compound & symmetry & system & functional & result \\
\hline
Ca$_2$IrInC & P4/mmm & Mössbauer signal from 193Ir nuclei & r2SCAN & isomeric shift of iridium referred to Ir metal 1.18 mm/s \\
Cu5AuGe & Cmmm & - & r2SCAN & ε$_1$ at 633 nm -12; imaginary part of the dielectric constant at a wavelength of 633 nm 14 \\